Q: What does r2SCAN+rVV10 give for cubic Al2MnTe4 (Fd-3m)?
A: The electron effective mass for density of states calculations is 0.42 m_0, the conduction-band effective DOS at room temperature is 6.8e+18 cm⁻³, the spacing of the two lowest conduction bands in the spin channel of the CBM is 0.02 eV, the valence-band hole effective mass is 0.42 m_0, the mdh* is 0.58 m_0 and the Nv at room temperature is 1.1e+19 cm⁻³.

Task: estimate the r2SCAN result for Sr3Mo2N6 (Imm2).
Answer: r2SCAN Eg w/o SOC 1.43 eV

Task: estimate the r2SCAN result for the random-alloy phase of Al0.75Y0.25B2 (P6/mmm).
Answer: mixing energy 56.1 meV/atom, interaction parameter Ω 0.897 eV per shared site, calculated density 3.72 g/cm3 and unit-cell volume increase over the Vegard value 2.6 %

Task: estimate the PBEsol result for a slab cut parallel to the (100) plane of Ga3ZnY (ca. 8 Å thick, outermost gallium exchanged for indium).
Answer: density of states N(E) averaged over approximately EF ± 0.2 eV 0.392 states/eV per atom